Simulation summary

ordered Cd₀.₂₅Zn₀.₇₅ (space group P6₃/mmc, #194)
functional: r2SCAN+rVV10
magnetization M: 0.00 Bohr magnetons per atom

Cs₂KScF₆ (cesium potassium scandium fluoride) (space group Fm3̄m, #225)
functional: r²SCAN
ratio of bulk modulus to shear modulus: 2.00
longitudinal sound velocity vL: 3.98 km/s
shear-wave speed cs: 2.18 km/s
average sound velocity: 2.43 km/s
Debye temperature: 270 K
minimum lattice thermal conductivity κ_min: 0.65 W m⁻¹ K⁻¹

intermetallic La₃YBi₅ (space group P6₃/mcm, #193)
functional: r2SCAN+rVV10
mean imaginary dielectric constant ε₂ due to interband transitions at wavelengths of 800 to 2500 nm: 16

La3MgCo (space group C2/m)
functional: r²SCAN
La 5d projected DOS at the Fermi level (states/eV per La atom): 1.11
La 4f projected DOS at the Fermi level (states/eV per La atom): 0.11
Co 3d projected DOS at the Fermi level (states/eV per Co atom): 0.40

GeO (space group Pmn21)
functional: r2SCAN+rVV10
centroid of the Ge-projected phonon DOS: 184 cm^-1
centroid of the O-projected phonon DOS: 402 cm^-1

intermetallic La₃Mg₃IrAu₂ (space group P6̄2m, #189)
functional: r²SCAN
bulk modulus B: 66 GPa

Ba₄MnTaO₈ (barium manganese tantalum oxide) (space group Cmmm, #65), (111) surface, top layer O, then 2 Ba
functional: r2SCAN+U
local magnetic moment of the topmost Mn atoms: 3.26 Bohr magnetons

CaYAgTe₂Se (space group Cmcm, #63), T = 300 K
functional: r2SCAN+rVV10
wavenumber below which modes carry 50% of the heat in a polycrystal with 100 nm grains: 41 cm^-1
wavenumber below which modes carry 90% of the heat in a polycrystal with 100 nm grains: 130 cm^-1

Zn5S4Te (space group R3m), at 4.5 GPa
functional: Stillinger-Weber (force field)
lowest ω_opt(Γ) (< 0 if imaginary): 51.85 cm^-1

Bi2Te3 (space group R3m)
functional: r2SCAN+rVV10
tellurium 5p band centre (filled states only, valence band top at zero): -2.33 eV

HgAu₂S₂ (mercury gold sulfide) (space group C2/m, #12)
functional: r2SCAN+rVV10
electron band mass: 0.27 mₑ

CaSnS₃ (calcium tin sulfide) (space group R3̄, #148)
functional: r²SCAN
mean Bader effective charge QB of Ca: 1.54 e
mean Bader effective charge QB of Sn: 1.74 e
mean Bader effective charge QB of S: -1.09 e